{"compound": "CaNi4Ga2", "space_group": "P42/mnm", "system": "(310) surface", "method": "DFT-r2SCAN", "adsorption energy of whole N2 in r2SCAN [eV]": -1.27}